Simulation summary

At the hybrid DFT (HSE06) level, magnesium dinitrate (Mg(NO3)2) (space group Pa-3) shows a computed lowest direct bandgap of 5.95 eV and a bandgap calculated with spin–orbit coupling (SOC) of 5.95 eV.
At the hybrid DFT (HSE06) level, thallium bismuth diselenide (TlBiSe2) (space group R-3m) shows a computed lowest direct bandgap of 0.50 eV, a bandgap calculated with spin–orbit coupling (SOC) of 0.12 eV and a computed min. direct gap (incl. SOC) of 0.12 eV.
According to hybrid DFT (HSE06), Bi2 Br1 Cl1 Te2 (space group P3m1) has a computed lowest direct bandgap of 1.75 eV, a bandgap calculated with spin–orbit coupling (SOC) of 0.68 eV and a computed min. direct gap (incl. SOC) of 0.71 eV.
According to hybrid DFT (HSE06), Tl2PbNiF6 (space group Pmmn) has a computed lowest direct bandgap of 4.76 eV and a bandgap calculated with spin–orbit coupling (SOC) of 4.43 eV.
At the r2SCAN+rVV10 level, plutonium(III) iodide (PuI3) (space group R-3) shows a computed lowest direct bandgap of 0.97 eV and a bandgap calculated with spin–orbit coupling (SOC) of 0.83 eV.
At the hybrid DFT (HSE06) level, CsYCuBr6 (space group P1) shows a computed lowest direct bandgap of 2.08 eV.
According to hybrid DFT (HSE06), FrNaCdSe2 (space group I-4m2) has a computed lowest direct bandgap of 2.09 eV, a bandgap calculated with spin–orbit coupling (SOC) of 1.96 eV and a computed min. direct gap (incl. SOC) of 1.96 eV.
According to hybrid DFT (HSE06), Cs2InTiCl6 (space group Immm) has a computed lowest direct bandgap of 2.52 eV.